DFT results

We ran r2SCAN meta-GGA on Mg2PN3 in Cmce and found that its strong-absorption onset (α = 10 μm⁻¹) is 5.791 eV, its R(589 nm) is 12.92 %, its RI at 589 nm is 2.122, its k at 589 nm is 0.000, its RI at 193 nm is 3.044 and its k at 193 nm is 0.545.
We ran r2SCAN meta-GGA on monoclinic CdO4PbZn in P2/m, no. 10 and found that its strong-absorption onset (α = 10 μm⁻¹) is 2.341 eV, its R(589 nm) is 18.82 %, its RI at 589 nm is 2.463, its k at 589 nm is 0.378, its RI at 193 nm is 2.079 and its k at 193 nm is 0.923.